Simulation summary

compound	space group	case	functional	remark	result
K2GaScO4	P2/m	-	DFT-LDA	-	calculated energy band gap 3.37 eV
LiUN2	I41/amd	-	r2SCAN meta-GGA	-	298 K rms displacement ⟨u_c²⟩^(1/2) of lithium atoms 0.157 Å; rms displacement of Li perpendicular to c at 298 K 0.106 Å; 298 K rms displacement ⟨u_c²⟩^(1/2) of uranium atoms 0.057 Å; rms displacement of U perpendicular to c at 298 K 0.053 Å; 298 K rms displacement ⟨u_c²⟩^(1/2) of nitrogen atoms 0.082 Å; rms displacement of N perpendicular to c at 298 K 0.084 Å
Mg2ZnSb2	Ibam	-	HSE12s	-	calculated energy band gap 0.00 eV
caesium tetrafluoroargentate(III)	P4/mmm	-	SevenNet-0 (machine-learned potential)	-	volume per atom 19.8 Å³ per atom
CdGaBiSe	P3m1	-	r2SCAN+D4	-	rigidity modulus 20 GPa; Young's modulus of elasticity 52 GPa
C5H9NO6P2S	P-1	-	r2SCAN+rVV10	-	electron effective mass 13.00 m_0
Ba2YAlSe5	P-1	-	HSE06 hybrid DFT	-	calculated smallest valence-to-conduction band separation at the same k-point 2.82 eV; calculated E_g (with SOC) 2.44 eV
HgCd2S3	Cc	-	r2SCAN+rVV10	-	minimum Cd–S interatomic distance 2.53 Å; minimum Hg–S interatomic distance 2.55 Å
Y-114	Cc	-	r2SCAN+U	-	Ba-site V_zz -6.77 ×10²¹ V/m²; EFG asymmetry (Ba) 0.73; Ba quadrupolar coupling constant C_Q (absolute value) 38.6 MHz; highest nuclear quadrupole resonance frequency of barium 21.0 MHz; Y-site V_zz -1.76 ×10²¹ V/m²; EFG asymmetry (Y) 0.41
YRh3C	Pm-3m	-	r2SCAN + spin-orbit coupling	The undoped crystal's own electrons and holes change the coefficient by 10 μV/K or more up to 10²⁰ per cm³ at 300 K, up to 10²¹ at 600 K and up to 10²¹ at 900 K, and the second set's often at heavier doping and lower temperature too. Those values, of which some even have their sign reversed, hang on the overlap, and on giving electrons and holes the same relaxation time. r2SCAN can close a real gap. HSE06 gives these bands no gap	relaxation-time-normalized electrical conductivity of the undoped crystal at 300 K 76 ×10¹⁸ per Ω m s; relaxation-time-normalized electrical conductivity of the undoped crystal at 600 K 78 ×10¹⁸ per Ω m s; relaxation-time-normalized electrical conductivity of the undoped crystal at 900 K 84 ×10¹⁸ per Ω m s
Mg2Cu4SiGeS6Se2	Cm	15 GPa	HSE06 hybrid DFT	-	calculated minimum direct band gap 2.104 eV; harmonic mean of the directional hole effective masses 0.551 m_0
Cs2ScCl5	P4/mmm	-	r2SCAN meta-GGA	-	shear modulus (VRH average) 7.92 GPa; modulus of elasticity (Hill average) 19.71 GPa; elastic tensor component C11 21.26 GPa; elastic tensor component C12 2.03 GPa; elastic tensor component C13 7.47 GPa